First-principles data

Ge3SiO8 [C2/m] | rigid-ion Morse (force field) | volume of the conventional unit cell (24 atoms) 219.3 Å³
C12H17NO4 [P-1] | r2SCAN+rVV10 | unit cell volume 556.2 Å³ | number of atoms in the cell 68 | volume per atom 8.180 Å³
Pb3SSeTe [P3m1] | LDA | volume of the unit cell 168.7 Å³ | number of formula units Z 1
MnVW4Se12 [P-6] | r2SCAN+rVV10 | unit cell volume 370.6 Å³ | number of atoms in the cell 18
Al3BAs4 [P-43m] | PET-OMAD-S (machine-learned potential) | cell volume V 163.2 Å³ | number of atoms in the cell 8
YCo [P63/mmc] | PET-OMat-S (machine-learned potential) | unit-cell volume 82.21 Å³ | number of formula units Z 2
NiSi2 [Fm-3m] | PBEsol | cell volume 156.7 Å³ | number of formula units Z 4
NbAl12 [Im-3] | r2SCAN | cell volume (Z = 2) 443.3 Å³ | volume per atom 17.05 Å³
Mn2Fe4CoNi [P4mm] | MEAM (force field) (remark: doubtful: it relaxed to a cell whose proportions differ from the given one's by over 8%) | unit-cell volume (8 atoms) 93.60 Å³
Ta8GaP3 [P422] | GAM | cell volume V 181.7 Å³ | number of atoms in the cell 12
Sc4AlSeS2 [P2/m] | SevenNet-l3i5 (machine-learned potential) | volume of the unit cell 157.5 Å³ | number of formula units Z 1
Ca2SbI [P3m1] | PBE | volume of the conventional unit cell 158.3 Å³ | number of formula units Z 1
YCuOSe [P4/nmm] | HSE06+D3 | unit-cell volume 124.9 Å³ | number of atoms in the cell 8
gunningite (ZnSO4·H2O) | r2SCAN | cell volume V (36 atoms) 354.2 Å³
inverse perovskite Ba3PbO | PBEsol | unit-cell volume 161.9 Å³ | number of formula units Z 1 | volume per atom 32.37 Å³
Rb2KRhF6 [I4/m] | r2SCAN | unit cell volume 351.2 Å³ | number of formula units Z 2 | volume per atom 17.56 Å³
PMCA Cu2ZnSnS4 | PET-OMAD-S (machine-learned potential) | conventional cell volume 155.1 Å³ | number of formula units Z 1
Ta4Mo3 [I4/mmm] | r2SCAN | volume of the unit cell 235.4 Å³ | number of formula units Z 2 | volume per atom 16.82 Å³
Al4PAs2Sb [R3m] | SOGGA | volume of the unit cell (hexagonal axes) 565.9 Å³ | number of formula units Z 3
La2SeO [P4/mmm] | LDA | volume of the conventional unit cell (Z = 1) 88.81 Å³
MgTe [R-3m] | vdW-DF | cell volume (hexagonal axes, 12 atoms) 432.4 Å³
BiBTeO5 [P-1] | r2SCAN | conventional cell volume (Z = 2) 237.4 Å³ | volume per atom 14.84 Å³
Sn4SiGe3 [Pmm2] | PBEsol | cell volume V 224.7 Å³ | number of formula units Z 1 | volume per atom 28.09 Å³
CdNbIr2 [P4/mmm] | r2SCAN | unit cell volume 65.76 Å³ | number of formula units Z 1
FeTaCSe2 [P3m1] | sX-LDA | unit-cell volume (5 atoms) 77.43 Å³
VSn2 [Fddd] | SevenNet-l3i5 (machine-learned potential) | conventional cell volume 986.6 Å³ | number of atoms in the cell 48
CoIn4 [Pm-3m] | PBEsol | conventional cell volume (Z = 1) 118.8 Å³
CaB6 [Pm-3m] | PBEsol | unit-cell volume 70.37 Å³ | number of formula units Z 1
Co5Al2Te3 [P63mc] | r2SCAN+rVV10 | unit-cell volume 670.4 Å³ | number of atoms in the cell 40
CsTlCuAgBr3Cl [P1] | PBEsol | cell volume V 266.1 Å³ | number of formula units Z 1
CoAl2 [Fm-3m] | r2SCAN | volume of the conventional unit cell 176.9 Å³ | number of atoms in the cell 12
RbZnInBr6 [P312] | vdW-DF3-opt2 | unit cell volume (Z = 1) 304.3 Å³ | volume per atom 33.81 Å³